First-principles data

Formula	Symmetry	Functional	Remark	Result
Ge2OF2	C2/m, no. 12	r²SCAN+rVV10	-	conventional cell volume (20 atoms) 309.5 Å³
Cu3RbSe2	C2/m, no. 12	r²SCAN+rVV10	-	conventional cell volume (24 atoms) 481.2 Å³
Re2Ti2SrBa3O12	Pn-3m, no. 224	r²SCANh	-	conventional cell volume 508.4 Å³; number of formula units Z 2
AlPd	P213, no. 198	DFT-PBE	-	conventional cell volume 118.7 Å³; number of atoms in the cell 8
SrBa2Ge2	Immm, no. 71	DFT-r2SCAN	-	conventional cell volume 354.4 Å³; number of formula units Z 2
rhombohedral CrBr3	-	r²SCAN+D3	D3 may have made this false	conventional cell volume (hexagonal axes, 24 atoms) 637.4 Å³
ordered CaS0.75Se0.25	P4/mmm, no. 123	HISS	-	conventional cell volume 190.8 Å³; number of atoms in the cell 8
Rb2Po	I4/mmm, no. 139	PET-MAD-S 1.6 (machine-learned potential)	-	conventional cell volume 328.4 Å³; number of formula units Z 2; volume per atom 54.73 Å³
Ga2SbAs	Pmn21	r²SCANh	-	conventional cell volume 407.5 Å³; number of formula units Z 4
Ga2ZrO3	P21/c	DFT-r2SCAN	-	conventional cell volume 983.5 Å³; number of formula units Z 12
HfSb	P63/mmc, no. 194	PET-OMAD-S (machine-learned potential)	-	conventional cell volume 188.9 Å³; number of atoms in the cell 8
NbP	I41md, no. 109	PET-OMat-S (machine-learned potential)	-	conventional cell volume 129.3 Å³; number of formula units Z 4